Calculated properties

CaScB₃O₇ (space group P2₁, no. 4), temperature: 300 by HSE06 => lattice thermal conductivity along c at 300 K by the Boltzmann equation in HSE06 10.74 W/(m K)
B4 ZnO, temperature: 300 by HSE06 => lattice thermal conductivity along c at 300 K by the Boltzmann equation in HSE06 58.56 W/(m K) [measured: thermal conductivity 54 W/(m K) (single crystal, along c, 300 K)]